Calculated properties

| Compound | Space group | Functional | Remark | Result |
|---|---|---|---|---|
| S2SeTeZn4 | #115 | MS0 | - | unit cell volume 178.9 Å³; number of formula units Z 1 |
| Ca46Sc3Al17 | P1 | r2SCAN | - | unit cell volume (Z = 1) 2104 Å³; volume per atom 31.88 Å³ |
| CrO4Ta | #109 | PBEsol | - | unit cell volume (Z = 4) 257.5 Å³ |
| B1 ClLi | - | r2SCAN | - | unit cell volume 133.1 Å³; number of formula units Z 4 |
| Ho4Mn3RuSi4 | #6 | r2SCAN | - | unit cell volume (12 atoms) 223.6 Å³ |
| Cr3InN4 | #221 | SevenNet-l3i5 (machine-learned potential) | not the ground state | unit cell volume (Z = 1) 81.30 Å³ |
| BiScTe3 | #160 | r2SCAN | - | unit cell volume (hexagonal axes, 15 atoms) 501.1 Å³; volume per atom 33.41 Å³ |
| Ba3Ti3O8 | P-1 | r2SCAN+U | - | unit cell volume 198.4 Å³; number of formula units Z 1; volume per atom 14.17 Å³ |
| CsBa3GeCl3 | Pmmm | HSEsol | - | unit cell volume 293.8 Å³; number of formula units Z 1; volume per atom 36.73 Å³ |
| C2NTa6 | #149 | PBEsol | - | unit cell volume (Z = 1) 120.7 Å³ |
| GeHfN4V | #91 | r2SCAN | - | unit cell volume 307.7 Å³; number of atoms in the cell 28 |
| Cd2MgS3 | #164 | LDA | - | unit cell volume (Z = 1) 110.9 Å³; volume per atom 18.49 Å³ |
| Ag6AsCl12 | #148 | r2SCAN+rVV10 | - | unit cell volume (hexagonal axes) 1312 Å³; number of atoms in the cell 57 |
| Lu15O48TaTcW7 | #1 | r2SCAN | - | unit cell volume (Z = 1) 856.1 Å³ |
| AgF4Ni | #65 | SevenNet-0 (machine-learned potential) | - | unit cell volume 162.8 Å³; number of formula units Z 2 |
| LaY | #194 | r2SCAN | - | unit cell volume (Z = 2) 141.3 Å³; volume per atom 35.32 Å³ |
| Ru3RhAl4 | Im-3m | PET-MAD-S 1.6 (machine-learned potential) | - | unit cell volume (16 atoms) 212.0 Å³ |
| O4TeZn | #13 | r2SCAN | - | unit cell volume (12 atoms) 133.8 Å³ |
| NiSeTe | #156 | PET-OMAD-S (machine-learned potential) | - | unit cell volume 58.37 Å³; number of atoms in the cell 3 |
| Fe3Ge3HfRu3Ti2 | #44 | r2SCAN | - | unit cell volume 319.4 Å³; number of formula units Z 2 |
| MgYLuO4 | I4mm | PBEsol | - | unit cell volume (14 atoms) 160.8 Å³ |
| C4Nb9Zr5 | #99 | r2SCAN | - | unit cell volume (Z = 1) 293.2 Å³; volume per atom 16.29 Å³ |
| Al3Co2 | #139 | revTPSS | - | unit cell volume 121.1 Å³; number of atoms in the cell 10 |
| Ni6Si6Zr | #191 | PET-OMat-S (machine-learned potential) | - | unit cell volume 160.1 Å³; number of formula units Z 1 |
| ordered Sn0.25Si0.75S2 | #47 | PBEsol | - | unit cell volume 225.4 Å³; number of atoms in the cell 12 |
| Cl6HgPb2 | #58 | r2SCAN+rVV10 | - | unit cell volume (Z = 2) 548.5 Å³ |
| CoNi14As | Amm2 | r2SCAN | - | unit cell volume (Z = 2) 343.4 Å³; volume per atom 10.73 Å³ |
| BC8 Si | - | GFN1-xTB (tight binding) | - | unit cell volume (16 atoms) 323.0 Å³ |
| NiPt3Si4Sr2 | #115 | r2SCAN | - | unit cell volume 179.0 Å³; number of formula units Z 1; volume per atom 17.90 Å³ |
| BGaMg2O5 | #55 | r2SCAN | - | unit cell volume (Z = 4) 335.5 Å³ |
| TlSe-type KInS2 | I4/mcm | AM05 | - | unit cell volume 412.1 Å³; number of formula units Z 4; volume per atom 25.76 Å³ |
| AsSb3Se4Te2 | R3m | rVV10 | - | unit cell volume (hexagonal axes, 30 atoms) 867.1 Å³ |